Computed values

crystal; space group; functional; London penetration depth without defects in r2SCAN, with any correction for spin-orbit coupling [nm]; coherence length without defects in r2SCAN, with any correction for spin-orbit coupling [nm]; product of λ and the phonons' mean square energy in r2SCAN, with any correction for spin-orbit coupling [meV²]; logarithmic mean energy of the phonons that couple [meV]
Ti2ZnN; Cmcm; r2SCAN; 77; 333; 541; 24.1